{"compound": "Mg3Ag2P2Se", "space_group": "P4/mmm, tetragonal", "method": "r2SCAN meta-GGA", "ρ [g/cm3]": 4.805, "average nearest-neighbor distance [angstrom]": 2.700, "a-axis length [angstrom]": 3.923, "c lattice constant [angstrom]": 9.645, "mean bond length between the Se site and its 6 nearest neighbours [angstrom]": 2.706}
{"compound": "RbInHfF6", "space_group": "P-31c", "method": "r2SCAN meta-GGA", "number of 5d electrons per hafnium atom in filled states": 1.5, "Hf 5d-band center vs. VBM (occupied states) [eV]": -5.01, "number of 2p electrons per fluorine atom in filled states": 5.6, "F 2p-band center vs. VBM (occupied states) [eV]": -4.04}
{"compound": "YBiF6", "space_group": "Fm-3m, cubic", "method": "r²SCAN shifted to the HSE06 gap", "direct absorption onset at α = 10 μm⁻¹ [eV]": 7.13, "589 nm absorption coefficient due to k-conserving transitions [per μm]": 0.00, "limiting efficiency of a 0.5-micrometre-thick solar cell based on the direct absorption spectrum [%]": 0.0}
{"compound": "SrSnOTe", "space_group": "Pnma, orthorhombic", "method": "r²SCAN with spin–orbit coupling", "ratio of a-axis electrical conductivity to relaxation time at 600 K without doping [×10¹⁸ per Ω m s]": 5.1e-05, "ratio of a-axis electrical conductivity to relaxation time at 900 K without doping [×10¹⁸ per Ω m s]": 0.0053, "intrinsic b-axis conductivity normalised by the relaxation time τ at 600 K [×10¹⁸ per Ω m s]": 8.9e-05, "intrinsic b-axis conductivity normalised by the relaxation time τ at 900 K [×10¹⁸ per Ω m s]": 0.0091, "intrinsic electrical conductivity in the c direction divided by the relaxation time at 600 K [×10¹⁸ per Ω m s]": 1.2e-05, "intrinsic electrical conductivity in the c direction divided by the relaxation time at 900 K [×10¹⁸ per Ω m s]": 0.0011}
{"compound": "ReTc", "space_group": "P-6m2", "method": "r2SCAN meta-GGA", "ΔH_f [eV per atom]": 0.0}
{"compound": "Gd2Ni2Sn", "space_group": "Cmmm, orthorhombic", "method": "r2SCAN meta-GGA", "worst-axis resistivity scaling figure of merit ρ_0 × λ [×10⁻¹⁶ Ω m²]": 30.3}
{"compound": "CsCd13", "space_group": "Fm-3c, cubic", "method": "r2SCAN meta-GGA", "avg. Bader charge (Cs) [e]": 0.67, "avg. Bader charge (Cd) [e]": -0.05}
{"compound": "MgIrGa", "space_group": "I2_12_12_1, orthorhombic", "method": "r2SCAN meta-GGA", "CIELAB lightness": 77, "a* coordinate in CIELAB color space": 1, "b* coordinate in CIELAB colour space": 4, "chroma C*": 5}